Simulation summary

When rhombohedral MoMnN2 [No. 160] is calculated with DFT-r2SCAN, the enthalpy of formation is -0.64 eV/atom.

When hexagonal NiTa6As2 [No. 189] is calculated with DFT-HSE06, the enthalpy of formation is -0.37 eV/atom.

We ran PET-OMat-S (machine-learned potential) on Al3GaGe4Se4 [C2/m] (remark: doubtful: it includes the strain energy of another functional's geometry) and found that its enthalpy of formation is -0.47 eV/atom.

When monoclinic VSc2N3 [No. 12] is calculated with DFT-r2SCAN, the enthalpy of formation is -1.85 eV/atom.

We ran DFT-r2SCAN on monoclinic Bi4Sc5Se [No. 12] and found that its enthalpy of formation is -1.01 eV/atom.

When PdAu8In2 [C2/m] is calculated with DFT-r2SCAN, the enthalpy of formation is -0.11 eV/atom.

When α-Ta5Si3 [I4/mcm] is calculated with DFT-r2SCAN, the enthalpy of formation is -0.67 eV/atom. In the lab, it shows a formation enthalpy of -335.4 kJ/mol.

When trigonal NiMo4Ru [No. 156] is calculated with BEEF-vdW (remark: doubtful: it includes the strain energy of another functional's geometry), the enthalpy of formation is 0.26 eV/atom.

We ran DFT-r2SCAN on hexagonal Zn2CaSi2 [No. 194] (remark: doubtful: it includes the strain energy of another functional's geometry) and found that its enthalpy of formation is -0.13 eV/atom.

We ran DFT-r2SCAN on tetragonal Ca2LiNS [No. 123] and found that its enthalpy of formation is -1.43 eV/atom.

We ran DFT-r2SCAN on tetragonal Ga4MgY5 [No. 123] and found that its enthalpy of formation is -0.55 eV/atom.

We ran DFT-r2SCAN on cubic TlZr3N [No. 221] and found that its enthalpy of formation is -0.85 eV/atom.

When rhombohedral ZnRh2Ba2 [No. 166] is calculated with DFT-HSE06, the enthalpy of formation is -0.40 eV/atom.

We ran DFT-r2SCAN on tetragonal Zr3Hf2Ge5 [No. 139] and found that its enthalpy of formation is -0.79 eV/atom.

When orthorhombic HgEuKSe3 [No. 63] is calculated with r2SCAN+rVV10, the enthalpy of formation is -1.26 eV/atom.

When monoclinic Ga8P3As4Sb [No. 6] is calculated with PET-OMat-S+D3(BJ) (machine-learned potential), the enthalpy of formation is -0.28 eV/atom.

When cubic Zn4B6O12Te [No. 217] is calculated with DFT-r2SCAN, the enthalpy of formation is -2.20 eV/atom.

When tetragonal GaAcSrO4 [No. 107] is calculated with r2SCAN+D4 (remark: doubtful: it includes the strain energy of another functional's geometry), the enthalpy of formation is -3.04 eV/atom.

When Sr4Ta2O9 [P63/m] is calculated with DFT-r2SCAN, the enthalpy of formation is -3.27 eV/atom.

When tetragonal Al2Cu2Pd2ZrHf [No. 115] is calculated with DFT-r2SCAN, the enthalpy of formation is -0.61 eV/atom.

When orthorhombic SnAuCu2 [No. 40] is calculated with DFT-r2SCAN, the enthalpy of formation is 0.04 eV/atom.

We ran DFT-r2SCAN on orthorhombic MgLiNaCl4 [No. 74] and found that its enthalpy of formation is -2.10 eV/atom.

We ran DFT-r2SCAN on monoclinic EuB3O6 [No. 15] and found that its enthalpy of formation is -2.79 eV/atom.

We ran DFT-r2SCAN on BaCaAg4S4 [C2/m] and found that its enthalpy of formation is -1.04 eV/atom.

When LiFe2TcO6 [P1] is calculated with r2SCAN+U, the enthalpy of formation is -1.76 eV/atom.

We ran DFT-HSE06 on triclinic Cu3As2O8 [No. 2] (remark: not the ground state) and found that its enthalpy of formation is -1.06 eV/atom. In experiments on Cu3As2O8 (P21/c), the formation enthalpy is -1522.6 kJ/mol (298 K).

When CuMg2F6 [Cmce] is calculated with r2SCAN+U, the enthalpy of formation is -3.11 eV/atom.

We ran DFT-r2SCAN on rhombohedral AgYOS [No. 166] and found that its enthalpy of formation is -2.18 eV/atom.

We ran DFT-PBEsol on CdSnO2Br2 [P4mm] (remark: doubtful: it includes the strain energy of another functional's geometry) and found that its enthalpy of formation is -0.91 eV/atom.

We ran DFT-r2SCAN on tetragonal ZnCuAgSiTe4 [No. 82] and found that its enthalpy of formation is -0.23 eV/atom.

When monoclinic YCd4O10B3 [No. 8] is calculated with rVV10, the enthalpy of formation is -2.18 eV/atom.

When BaAgInP2 [C2/m] is calculated with DFT-HSE06, the enthalpy of formation is -0.56 eV/atom.